DFT results

Q: What does PBEsol+DMFT give for YLuCu4O8 in I-4?
A: The maximum PM-phase persistent d-shell moment is 0.328 μB, the largest instantaneous d-shell magnetic moment is 0.863 μB and the quasiparticle mass enhancement is 2.108.

Task: estimate the PBEsol+DMFT result for Co7Cu in Fm-3m (in the Pd7Cu lattice).
Answer: maximum PM-phase persistent d-shell moment 1.908 μB and largest instantaneous d-shell magnetic moment 1.999 μB

Q: What does PBEsol+DMFT give for a neutral Al monovacancy (VAl) (site 2 of 3) in FeCo4Al5 in P4/mmm (40 atoms per supercell)?
A: The maximum PM-phase persistent d-shell moment is 0.992 μB and the largest instantaneous d-shell magnetic moment is 1.904 μB.

Q: What does PBEsol+DMFT give for VW2S4 in C2/m?
A: The maximum PM-phase persistent d-shell moment is 2.803 μB and the largest instantaneous d-shell magnetic moment is 3.019 μB.